Computed values

Within PBEsol, a neutral Hf vacancy defect (Vac_{Hf}) in HfIr₃B₄ (P-3, No. 147) (48 atoms per supercell, pure elements as reference) is found to have a formation energy of 2.7 eV.

Within r²SCAN+D3(BJ), PH₄Br (P4/nmm, No. 129) ([100]–[001] shear strain: +3%) (remark: without LO-TO splitting) is found to have a highest zone-center phonon frequency of 2478 cm⁻¹.

Within r²SCAN, SrRu₂GeP (I4mm, No. 107) is found to have a lattice constant a of 4.169 Å, a lattice constant c of 10.62 Å, a density of 7.077 g/cm³, a mean distance to the nearest neighbour of 2.534 Å and a mean distance from P to its 4 nearest neighbours of 2.311 Å.

TaTiIr6 (P-6m2) was studied in r²SCAN, where its density of states within about 0.2 eV of the Fermi level equals 0.565 states/eV per atom.